Calculated properties

We ran DFT (r2SCAN) on NbTiSi4 (F222, #22) and found that its electronic DOS in a window of about ±0.2 eV centered on the Fermi energy is 0.246 states/eV per atom, its direction-averaged ωp is 4.248 eV and its directionally averaged resistivity–mean free path product is 20.85 10⁻¹⁶ Ω m².